| compound | space group | theory | result |
|---|---|---|---|
| EuAu3 | Cmcm | r2SCAN | electrons per atom (filled shells, Eu 5d) 1.7; band centre from the Fermi level (filled shells, Eu 5d) -3.34 eV; electrons per atom (filled shells, Eu 4f) 6.8; band centre from the Fermi level (filled shells, Eu 4f) -0.28 eV; electrons per atom (filled shells, Au 5d) 9.7; band centre from the Fermi level (filled shells, Au 5d) -4.33 eV |
| RbAlThS4 | P21/m | r2SCAN+rVV10 | electrons per atom (filled shells, Rb 4p) 6.0; band centre from the valence band top (filled shells, Rb 4p) -10.05 eV; electrons per atom (filled shells, Al 3p) 1.6; electrons per atom (filled shells, Th 6d) 2.2; electrons per atom (filled shells, Th 5f) 0.6; band centre from the valence band top (filled shells, Th 5f) -1.54 eV |
| Ba₂Pd₃As₂ | P2₁/c, No. 14 | r2SCAN+rVV10 | electrons per atom (filled shells, As 4p) 4.1; band centre from the Fermi level (filled shells, As 4p) -3.26 eV |
| La₂VIr₄Si₃ | P4̄m2, No. 115 | r2SCAN | electrons per atom (filled shells, Ir 5d) 8.0; band centre from the Fermi level (filled shells, Ir 5d) -3.37 eV; electrons per atom (filled shells, Si 3p) 2.8; band centre from the Fermi level (filled shells, Si 3p) -4.06 eV |
| Rh₄Ga₃Sn | I4/mmm, No. 139 | r2SCAN | electrons per atom (filled shells, Rh 4d) 8.4; band centre from the Fermi level (filled shells, Rh 4d) -2.95 eV; electrons per atom (filled shells, Ga 4s) 1.0; band centre from the Fermi level (filled shells, Ga 4s) -7.92 eV; electrons per atom (filled shells, Ga 4p) 2.0; band centre from the Fermi level (filled shells, Ga 4p) -4.69 eV |
| CaPdAg3 | P21/m | r2SCAN | electrons per atom (filled shells, Pd 4d) 9.6; band centre from the Fermi level (filled shells, Pd 4d) -2.39 eV; electrons per atom (filled shells, Ag 4d) 9.9; band centre from the Fermi level (filled shells, Ag 4d) -4.79 eV |
| C₁₆H₈N₆ | P2₁/c, No. 14 | r2SCAN+rVV10 | electrons per atom (filled shells, C 2p) 2.7; band centre from the valence band top (filled shells, C 2p) -5.14 eV; electrons per atom (filled shells, H 1s) 0.7; band centre from the valence band top (filled shells, H 1s) -6.04 eV; electrons per atom (filled shells, N 2p) 3.2; band centre from the valence band top (filled shells, N 2p) -3.98 eV |
| WMoSe₃S | P3m1, No. 156 | r2SCAN+rVV10 | electrons per atom (filled shells, S 3p) 4.3; band centre from the valence band top (filled shells, S 3p) -4.20 eV |
| K₄P₂S₆·4H₂O | P2₁/c, No. 14 | r2SCAN | electrons per atom (filled shells, O 2p) 5.0; band centre from the valence band top (filled shells, O 2p) -4.87 eV; electrons per atom (filled shells, S 3p) 4.7; band centre from the valence band top (filled shells, S 3p) -1.59 eV |
| PbSn₃Cl₈ | Pm3̄m, No. 221 | r2SCAN+rVV10 | electrons per atom (filled shells, Pb 6s) 2.0; band centre from the valence band top (filled shells, Pb 6s) -6.37 eV; electrons per atom (filled shells, Pb 6p) 1.2; electrons per atom (filled shells, Sn 5s) 2.0; band centre from the valence band top (filled shells, Sn 5s) -4.42 eV; electrons per atom (filled shells, Sn 5p) 1.2 |
| Ba4BiS2 | Cmcm | r2SCAN+rVV10 | electrons per atom (filled shells, S 3p) 5.5; band centre from the Fermi level (filled shells, S 3p) -3.62 eV |
| Rh₂IrZn₅ | I4/mmm, No. 139 | r2SCAN | electrons per atom (filled shells, Rh 4d) 8.8; band centre from the Fermi level (filled shells, Rh 4d) -2.33 eV; electrons per atom (filled shells, Ir 5d) 8.5; band centre from the Fermi level (filled shells, Ir 5d) -2.67 eV; electrons per atom (filled shells, Zn 3d) 10; band centre from the Fermi level (filled shells, Zn 3d) -7.43 eV |
| CuAgAl₂ | P4/mmm, No. 123 | r2SCAN | electrons per atom (filled shells, Cu 3d) 9.7; band centre from the Fermi level (filled shells, Cu 3d) -4.26 eV; electrons per atom (filled shells, Ag 4d) 9.8; band centre from the Fermi level (filled shells, Ag 4d) -5.96 eV; electrons per atom (filled shells, Al 3p) 2.5; band centre from the Fermi level (filled shells, Al 3p) -4.40 eV |
| HfTi2NiPd3As4 | Pm | r2SCAN | electrons per atom (filled shells, Hf 5d) 3.1; band centre from the Fermi level (filled shells, Hf 5d) -3.31 eV; electrons per atom (filled shells, Ti 3d) 2.9; band centre from the Fermi level (filled shells, Ti 3d) -2.23 eV; electrons per atom (filled shells, Ni 3d) 8.9; band centre from the Fermi level (filled shells, Ni 3d) -2.11 eV |
| KZnScTe₃ | Cmcm, No. 63 | r2SCAN+rVV10 | electrons per atom (filled shells, K 3p) 6.0; band centre from the valence band top (filled shells, K 3p) -14.27 eV; electrons per atom (filled shells, Zn 3d) 10; band centre from the valence band top (filled shells, Zn 3d) -7.21 eV; electrons per atom (filled shells, Sc 3d) 1.7; band centre from the valence band top (filled shells, Sc 3d) -2.31 eV |
| Bi₂MgNiO₆ | P2₁/c, No. 14 | r2SCAN+U | electrons per atom (filled shells, O 2p) 5.1; band centre from the Fermi level (filled shells, O 2p) -3.26 eV |